Simulation summary

formula  space group  functional  cell volume V (18 atoms) [Å³]  volume per atom [Å³]
K2MgPu3O12  P-1, no. 2  r²SCAN  310.5  17.25